Computed values

formula; symmetry; theory; result
SrSnS₂; P4/mmm; PET-OMAD-S (machine-learned potential); unit-cell volume (4 atoms) 100.8 Å³
SiGe; R3̄m; LDA; "unit-cell volume (hexagonal axes) 254.9 Å³; number of formula units Z 6"
Sc₃HfN₄; Pm3̄m; r2SCAN; "unit-cell volume 90.88 Å³; number of atoms in the cell 8"
BiRuTi2O6; R3; PBE; "unit-cell volume (hexagonal axes) 352.5 Å³; number of atoms in the cell 30; volume per atom 11.75 Å³"
HfTaW₄; F4̄3m; SevenNet-l3i5 (machine-learned potential); "unit-cell volume 432.1 Å³; number of atoms in the cell 24; volume per atom 18.01 Å³"
SrCuCo2F8; Cmmm; r2SCAN+rVV10; "unit-cell volume (Z = 2) 316.3 Å³; volume per atom 13.18 Å³"
LaV₂O₆; C2/m; r2SCAN; "unit-cell volume 272.3 Å³; number of formula units Z 2; volume per atom 15.13 Å³"
Hf5Al3N; P63/mcm; r2SCAN; "unit-cell volume (18 atoms) 317.3 Å³; volume per atom 17.63 Å³"
Hf6Zr2C4N; C2/m; r2SCAN; unit-cell volume (Z = 2) 395.0 Å³
KAu₄In₄; I422; r2SCAN; unit-cell volume (18 atoms) 470.9 Å³
Mo₆AlSi; P4/mmm; PET-OMAD-S (machine-learned potential); "unit-cell volume (8 atoms) 118.9 Å³; volume per atom 14.86 Å³"
MgB₁₂ (magnesium dodecaboride); Fm3̄m; r2SCAN; "unit-cell volume 408.7 Å³; number of formula units Z 4; volume per atom 7.860 Å³"